According to LDA, Ta2Ag3Pd (Pm, No. 6) (remark: doubtful: it includes the strain energy of another functional's geometry) has an energy of mixing from TaPd2 and TaAg2 in the Cmcm structure of -17.66 meV/atom.